At the r2SCAN + spin-orbit coupling level, AgCd2GaTe4 (space group I-42m, No. 121) (remark: The undoped crystal's own electrons and holes change the coefficient by 10 μV/K or more up to 10¹⁸ per cm³ at 900 K, and the second set's often at heavier doping and lower temperature too. Those values hang on the gap, and on giving electrons and holes the same relaxation time. r2SCAN usually makes a gap too narrow. HSE06 gives these bands a gap of 1.18 eV) shows a thermoelectric power of the undoped crystal parallel to the a axis at 600 K of -473 uV/K, a thermoelectric power of the undoped crystal parallel to the a axis at 900 K of -309 uV/K, a Sc (undoped, 600 K) of -456 uV/K and a Sc (undoped, 900 K) of -297 uV/K.